First-principles data

When SnGeS₂ (Pmn2₁) is calculated with vdW-DF, the unit cell volume is 213.6 Å³, the number of formula units Z is 2 and the volume per atom is 26.70 Å³. We ran DFT (r2SCAN) on TiTcFeSb (F-43m) and found that its unit cell volume is 232.8 Å³ and its number of atoms in the cell is 16. We ran optB88-vdW on Mg₂ZnO₃ (I4/mmm) and found that its unit cell volume is 117.3 Å³ and its number of formula units Z is 2. When TaNb (Pm3̄m) is calculated with MACE-MPA-0 (machine-learned potential), the unit cell volume is 36.54 Å³, the number of formula units Z is 1 and the volume per atom is 18.27 Å³.